Simulation summary

## tetragonal Sn3O4 (P42/mbc), at 300 K
r2SCAN meta-GGA results
phonon frequency at 50% of cumulative κ_lat (grain size 100 nm): 50 cm-1
phonon frequency at 90% of cumulative κ_lat (grain size 100 nm): 233 cm-1

## rhombohedral ordered Mg0.5Hg0.5I(11-20) surface (R-3m), 12.3 Å film
sX-LDA results
surface electron affinity: 3.53 eV

## tetragonal Hf4NiGe (I422)
MACE-MPA-0 (machine-learned potential) results
lowest Γ-point phonon frequency excluding acoustic modes (imaginary reported as negative): 60.62 cm-1

## rhombohedral K2Ti(IO3)6 (R-3), at 600 K
r2SCAN meta-GGA results
frequency below which phonons contribute 50% of κL: 39 cm-1
frequency below which phonons contribute 90% of κL: 298 cm-1

## V4Al23 (P63/mmc), Al and V on each other's sites, charge: 0
r2SCAN meta-GGA results
energy cost of swapping two nearby atoms: 1.23 eV

## tetragonal BaCaLaBiO6 (P42/nnm)
HSE06 hybrid DFT results
calculated minimum direct band gap: 3.93 eV
calculated band gap in the presence of spin-orbit coupling: 3.86 eV
calculated spin-orbit-corrected direct band-gap energy: 3.94 eV

## triclinic MoRuCoAl9 (P1), neutral point defect V_Al (site 4 of 5), 36-atom cell, from the pure elements
r2SCAN meta-GGA results
remark: doubtful
E_form: 1.39 eV

## hexagonal CaZn5 (P6/mmm)
r2SCAN meta-GGA results
average volume per atom: 17.0 Å^3/atom

## trigonal BaZr(PO4)2 (P-3)
r2SCAN meta-GGA results
unsigned quadrupole coupling constant (QCC) of Zr: 21.6 MHz
Zr NQR frequency ν_NQR (highest line): 6.47 MHz
phosphorus electric field gradient (Vzz): -3.12 ×10²¹ V/m²
P-site field-gradient asymmetry parameter: 0.00

## tetragonal LaY2Co2B2O3 (I4/mmm), +1% biaxial strain in the (001) plane
PBEsol+DMFT results
maximum PM-phase persistent d-shell moment: 0.064 Bohr magnetons
largest instantaneous d-electron local moment: 1.343 Bohr magnetons
mass enhancement factor: 1.108

## tetragonal Hf3Po2 (I4/mmm)
r2SCAN+rVV10 results
average volume per atom: 26.4 Å^3/atom

## 2H-SnS2 (P-3m1)
HSE06 hybrid DFT results
minimum vertical separation between the two lowest conduction bands near the CBM (HSE06, up to 5 eV): 3.17 eV
limited electron density-of-states effective mass (HSE06): 1.74 mₑ